Calculated properties

Compound, Space group, Method, Result
magnesium titanium nitride MgTi5N6, C2/m, "r2SCAN+DMFT at 600 K, paramagnetic", "mass enhancement by DMFT 1.18; electronic heat capacity coefficient γ by DMFT, per formula unit 11.5 mJ/(mol K²); instantaneous local moment by DMFT 1.398 μB; lasting local moment by DMFT 0.09 μB; paramagnet's gap by DMFT 0.0 eV"
potassium barium niobium oxide K5BaNb6O18, P4/mmm, "r2SCAN+DMFT at 600 K, paramagnetic", "mass enhancement by DMFT 1.08; electronic heat capacity coefficient γ by DMFT, per formula unit 13.6 mJ/(mol K²); largest instantaneous local moment along one axis by DMFT 1.38 μB; paramagnet's largest lasting local moment along one axis by DMFT 0.09 μB; paramagnet's gap by DMFT 0.0 eV"